| formula | symmetry | functional | remark | result |
|---|---|---|---|---|
| N<sub>2</sub>OSr<sub>4</sub> | P2/m | r2SCAN | - | volume of the unit cell 1320 Å³; number of atoms in the cell 56 |
| HgSe2 | P3121 | r2SCAN+rVV10 | - | volume of the unit cell (9 atoms) 237.0 Å³ |
| AgMoO2(AsO4) | P212121 | r2SCAN | - | volume of the unit cell 995.8 Å³; number of atoms in the cell 72 |
| Cd8SeTe7 | Pmm2 | PBEsol | doubtful: two programs disagree under PBEsol | volume of the unit cell 529.3 Å³; number of formula units Z 1 |
| B<sub>2</sub>Fe<sub>3</sub>O<sub>6</sub> | Pnnm | r2SCAN+U | - | volume of the unit cell (Z = 2) 218.9 Å³ |
| AuBaGaO<sub>4</sub> | P2/c | r2SCAN | - | volume of the unit cell 232.1 Å³; number of formula units Z 2 |
| P<sub>32</sub>PbSi<sub>8</sub>Sn<sub>8</sub>Zn<sub>15</sub> | P-4 | r2SCANh | - | volume of the unit cell (Z = 1) 1347 Å³; volume per atom 21.04 Å³ |
| ordered Al<sub>0.5</sub>In<sub>1.5</sub>Ge<sub>2</sub>O<sub>7</sub> | R-3m | MACE-MPA-0 (machine-learned potential) | - | volume of the unit cell (hexagonal axes, 66 atoms) 696.5 Å³ |
| hexagonal FeSe | P6<sub>3</sub>/mmc | r2SCAN+rVV10 | - | volume of the unit cell (Z = 2) 70.20 Å³; volume per atom 17.55 Å³ |
| Te<sub>4</sub>Zr<sub>5</sub> | I4/m | r2SCAN | - | volume of the unit cell 457.8 Å³; number of atoms in the cell 18 |
| BiFeO<sub>12</sub>Sb<sub>2</sub>Sr<sub>2</sub> | P312 | r2SCAN | - | volume of the unit cell (Z = 1) 259.4 Å³; volume per atom 14.41 Å³ |
| Li3Sn4Se8 | C2/m | r2SCAN+rVV10 | - | volume of the unit cell (Z = 2) 696.0 Å³ |
| Mn2Nb5 | I4/mmm | PBEsol | - | volume of the unit cell (14 atoms) 217.1 Å³ |
| CdCsLuSeTe<sub>2</sub> | Cmcm | r2SCAN+rVV10 | - | volume of the unit cell (24 atoms) 808.8 Å³ |
| Sc3InN4 | C2/m | PBEsol | - | volume of the unit cell 185.6 Å³; number of formula units Z 2 |
| Gd<sub>2</sub>O<sub>9</sub>Y<sub>4</sub> | C2/m | PBE | - | volume of the unit cell (Z = 2) 427.2 Å³ |
| FePt<sub>3</sub> | I4/mmm | SevenNet-l3i5 (machine-learned potential) | - | volume of the unit cell (8 atoms) 117.4 Å³ |
| Ba<sub>6</sub>Cu<sub>4</sub>InLu<sub>3</sub>O<sub>10</sub>Se<sub>4</sub> | Cm | r2SCAN | - | volume of the unit cell 1022 Å³; number of formula units Z 2 |
| Ni<sub>2</sub>RhZn<sub>6</sub> | P-3m1 | r2SCAN | - | volume of the unit cell 114.8 Å³; number of atoms in the cell 9 |
| GeSi | P-6m2 | rSCAN | - | volume of the unit cell 85.63 Å³; number of formula units Z 2; volume per atom 21.41 Å³ |
| AlBiFe2O6 | R3 | MACE-MPA-0 (machine-learned potential) | - | volume of the unit cell (hexagonal axes, Z = 3) 344.8 Å³; volume per atom 11.49 Å³ |
| ordered Sc<sub>0.2</sub>In<sub>0.6</sub>Ga<sub>0.2</sub>N | R3m | SOGGA | - | volume of the unit cell (hexagonal axes, 30 atoms) 429.3 Å³; volume per atom 14.31 Å³ |
| BPt<sub>4</sub>U | P6/mmm | r2SCAN | - | volume of the unit cell 195.7 Å³; number of formula units Z 2 |
| AlAs<sub>2</sub>K<sub>3</sub>O<sub>6</sub> | P-3m1 | r2SCAN | - | volume of the unit cell 178.4 Å³; number of atoms in the cell 12; volume per atom 14.87 Å³ |
| ZrTiSe4 | P4/nbm | PBE | - | volume of the unit cell 278.0 Å³; number of formula units Z 2 |
| SrCu2As4 | I4/mmm | r2SCAN | - | volume of the unit cell 308.6 Å³; number of formula units Z 2 |
| Bi<sub>2</sub>EuK<sub>3</sub>S<sub>6</sub> | C2/m | MACE-MPA-0 (machine-learned potential) | - | volume of the unit cell (24 atoms) 669.8 Å³ |
| Fe<sub>3</sub>MnPdPt<sub>5</sub> | Pmm2 | r2SCAN | not the ground state | volume of the unit cell (10 atoms) 144.4 Å³ |
| CdPb<sub>3</sub>SSe<sub>2</sub>Te | Cm | rev-vdW-DF2 | - | volume of the unit cell 518.6 Å³; number of formula units Z 2 |
| Al<sub>6</sub>Ni<sub>3</sub>Pt<sub>2</sub>Ti | Amm2 | PET-OMat-S (machine-learned potential) | - | volume of the unit cell 328.9 Å³; number of atoms in the cell 24; volume per atom 13.71 Å³ |
| MoRu2Ni2 | I4mm | r2SCAN | - | volume of the unit cell 127.4 Å³; number of formula units Z 2 |
| ordered Mg<sub>0.5</sub>Cd<sub>0.5</sub>S | P-4m2 | MACE-MPA-0 (machine-learned potential) | - | volume of the unit cell (8 atoms) 197.6 Å³ |